Calculated properties

formula  space group  functional  remark  result
Ga2SrN2  #166  hybrid DFT (HSE06)  -  unit-cell volume (hexagonal axes, Z = 3) 214.9 Å³; volume per atom 14.33 Å³
NiAgRh6  #187  MACE-MPA-0 (machine-learned potential)  -  unit cell volume (Z = 1) 113.3 Å³
In6Al2O  Fm-3m  DFT (r2SCAN)  -  unit-cell volume (36 atoms) 815.7 Å³
Al2YScO6  #123  SevenNet-l3i5 (machine-learned potential)  -  unit cell volume (Z = 1) 99.76 Å³
iron diantimonide  #140  DFT (PBEsol)  -  volume of the unit cell 229.6 Å³; number of atoms in the cell 12; volume per atom 19.14 Å³
ZrY3N4  #12  DFT (r2SCAN)  -  conventional cell volume 221.3 Å³; number of atoms in the cell 16
NiBa2O3  #71  DFT (r2SCAN)  -  unit cell volume (12 atoms) 198.0 Å³; volume per atom 16.50 Å³
LaO3  #63  SG4  -  cell volume V (Z = 4) 209.5 Å³
PdTeO3  #12  r²SCAN+rVV10  -  unit cell volume (Z = 4) 303.6 Å³; volume per atom 15.18 Å³
Nb13Ge3  Fm-3  DFT (r2SCAN)  -  volume of the conventional unit cell 1109 Å³; number of formula units Z 4
Bi2ZnBa2  #72  DFT (PBE)  -  unit-cell volume (Z = 4) 772.5 Å³
LiTi2O4  Imma  r²SCAN+U  -  cell volume 301.0 Å³; number of atoms in the cell 28
Zn4CoMn  #123  DFT (r2SCAN)  doubtful  cell volume V (Z = 1) 80.57 Å³
Ga3InDy4O12  #206  DFT (r2SCAN)  -  unit cell volume 2024 Å³; number of atoms in the cell 160; volume per atom 12.65 Å³
CrGaTeO6  #102  DFT (r2SCAN)  -  cell volume V (18 atoms) 187.0 Å³
Si2N2O  Cmc21  SevenNet-0 (machine-learned potential)  -  unit-cell volume 243.6 Å³; number of formula units Z 4